Computed values

| Compound | Space group | Method | Result |
|---|---|---|---|
| rhombohedral Al2NP | R3m | DFT (PBE) | conventional cell volume (hexagonal axes, Z = 3) 183.4 Å³ |
| tetragonal HfPtIn5 | P4/mmm | DFT (r2SCAN) | cell volume V (Z = 1) 154.7 Å³ |
| Fe2PtCo | Cmmm | SevenNet-0 (machine-learned potential) | volume of the unit cell 100.1 Å³; number of formula units Z 2; volume per atom 12.52 Å³ |
| orthorhombic Ga2AlSb3 | C2221 | DFT (PBEsol) | unit-cell volume 690.0 Å³; number of atoms in the cell 24; volume per atom 28.75 Å³ |
| monoclinic Ti2Mo5 | C2/m | DFT (r2SCAN) | unit cell volume (14 atoms) 219.6 Å³; volume per atom 15.69 Å³ |
| monoclinic BaSrY2S5 | C2/m | DFT (r2SCAN) | volume of the unit cell (36 atoms) 967.3 Å³ |
| monoclinic SnSSe | P21/m | PBE+D3 | conventional cell volume (6 atoms) 150.2 Å³; volume per atom 25.03 Å³ |
| trigonal CdZnMo2N4 | P-3m1 | DFT (r2SCAN) | conventional cell volume 83.92 Å³; number of formula units Z 1 |
| orthorhombic TiSnO4 | Cmmm | DFT (PBEsol) | unit-cell volume (12 atoms) 135.3 Å³; volume per atom 11.27 Å³ |
| scheelite-type CaMoO4 | - | DFT (PBEsol) | unit cell volume 306.9 Å³; number of atoms in the cell 24 |
| calcite-type InBO3 | R-3c | DFT (PBEsol) | volume of the unit cell (hexagonal axes) 315.5 Å³; number of atoms in the cell 30 |
| tetragonal NaBa2(BO3)F2 | P-421m | DFT (r2SCAN) | conventional cell volume 271.1 Å³; number of atoms in the cell 18; volume per atom 15.06 Å³ |
| hexagonal Pd2Si | P63/mmc | SevenNet-l3i5 (machine-learned potential) | cell volume V (Z = 2) 87.27 Å³ |
| trigonal TiPbCSn | P3m1 | DFT (r2SCAN) | volume of the conventional unit cell (8 atoms) 169.5 Å³; volume per atom 21.19 Å³ |
| monoclinic GaV3O8 | Cm | PBE0 | cell volume 271.9 Å³; number of formula units Z 2 |
| monoclinic EuOsGeSi | P21/m | DFT (r2SCAN) | cell volume V 153.9 Å³; number of formula units Z 2 |